AuCsF3 in C2/m, #12 by r²SCAN => electron density of states mass 3.5 m_e, effective density of conduction states at 300 K 1.7e+20 per cm³, distance to the next conduction band 2.62 eV, hole mass 1.4 m_e, hole density of states mass 4.3 m_e, effective density of valence states at 300 K 2.2e+20 per cm³
AcH2F in P6_3/mmc, #194 by r²SCAN => electron density of states mass 2.5 m_e, effective density of conduction states at 300 K 9.8e+19 per cm³, distance to the next conduction band 0.62 eV, hole mass 0.45 m_e, hole density of states mass 0.48 m_e, effective density of valence states at 300 K 8.3e+18 per cm³
ScAgCsCl6 in C2, #5 by r2SCAN+rVV10 => electron density of states mass 5.5 m_e, effective density of conduction states at 300 K 3.3e+20 per cm³, distance to the next conduction band of its spin 3.03 eV, distance to the conduction bottom of the other spin 3.12 eV, hole mass 5.9 m_e, hole density of states mass 3.8 m_e
BiLaNa2S4 in P2/m, #10 by r2SCAN+rVV10 => electron density of states mass 0.74 m_e, effective density of conduction states at 300 K 1.6e+19 per cm³, distance to the next conduction band 0.52 eV, hole mass 0.64 m_e, hole density of states mass 0.83 m_e, effective density of valence states at 300 K 1.9e+19 per cm³
NpMgTl2Se4 in P2/m, #10 by r2SCAN+rVV10 => electron density of states mass 6.8 m_e, effective density of conduction states at 300 K 4.5e+20 per cm³, distance to the next conduction band of its spin 0.00 eV, hole mass 0.61 m_e, hole density of states mass 0.97 m_e, effective density of valence states at 300 K 2.4e+19 per cm³
BaCa4Co2N4 in P4/ncc by r²SCAN => electron density of states mass 2.6 m_e, effective density of conduction states at 300 K 1.1e+20 per cm³, distance to the next conduction band of its spin 0.00 eV, hole mass 32 m_e, hole density of states mass 14 m_e, effective density of valence states at 300 K 1.3e+21 per cm³
HgPb4Br8 in C2/m, #12 by r2SCAN+rVV10 => electron density of states mass 1.0 m_e, effective density of conduction states at 300 K 2.6e+19 per cm³, distance to the next conduction band 0.34 eV, hole mass 4.3 m_e, hole density of states mass 7.0 m_e, effective density of valence states at 300 K 4.7e+20 per cm³
DyNaSiO4 in Pnma, #62 by r²SCAN => electron density of states mass 0.51 m_e, effective density of conduction states at 300 K 9.2e+18 per cm³, distance to the next conduction band 0.92 eV, hole mass 3.2 m_e, hole density of states mass 6.7 m_e, effective density of valence states at 300 K 4.4e+20 per cm³